Simulation summary

Calculations on C24H35I2NO5 in P1 with r²SCAN+rVV10 yield a cell volume (67 atoms) of 661.3 Å³.

Calculations on BaIrRhB2 in I-4m2 with DFT (LDA) yield a cell volume (Z = 2) of 168.1 Å³.

With DFT-PBE, we obtain for HfTaO4 in P-4m2 a cell volume (Z = 1) of 65.76 Å³ and a volume per atom of 10.96 Å³.

Calculations on C40H34N4 in P-1 with r²SCAN+rVV10 yield a cell volume of 696.5 Å³, a number of atoms in the cell of 78 and a volume per atom of 8.930 Å³.

Calculations on LaMoO3 in Pnma with DFT-r2SCAN yield a cell volume (Z = 4) of 264.2 Å³.

Calculations on RuIn15Ga16Sb32 in C2 with r²SCAN+rVV10 yield a cell volume (Z = 2) of 3991 Å³.

Calculations on Hf2TeSH2Br2 in Pm with optPBE-vdW yield a cell volume of 163.4 Å³, a number of formula units Z of 1 and a volume per atom of 20.42 Å³.

Calculations on ScMnPb in P4/nmm with DFT-PBEsol yield a cell volume of 118.0 Å³, a number of atoms in the cell of 6 and a volume per atom of 19.67 Å³.

Calculations on Dy2Ni2Hg in Cmmm with DFT-r2SCAN yield a cell volume of 196.6 Å³ and a number of atoms in the cell of 10.

With DFT-PBEsol, we obtain for LiCdBO3 in P-1 a cell volume of 131.4 Å³ and a number of atoms in the cell of 12.

With DFT-r2SCAN, we obtain for Rb2PtH6 in P63mc a cell volume of 292.9 Å³, a number of formula units Z of 2 and a volume per atom of 16.27 Å³.

Calculations on Mo4Cr9 in R-3m with DFT-r2SCAN yield a cell volume (hexagonal axes, Z = 3) of 501.2 Å³.

With MACE-MPA-0 (machine-learned potential), we obtain for Sc2Ga3AlN6 in Cm a cell volume (Z = 2) of 299.9 Å³.

With SevenNet-0 (machine-learned potential), we obtain for Sr4SbAsBr2 in I-4m2 a cell volume of 558.4 Å³ and a number of atoms in the cell of 16.

Calculations on Ir5RhCo8 in C2 with DFT-PBEsol yield a cell volume (28 atoms) of 337.1 Å³ and a volume per atom of 12.04 Å³.

With DFT-PBE, we obtain for vacancy-ordered double perovskite Rb2PtCl6 a cell volume (36 atoms) of 1073 Å³.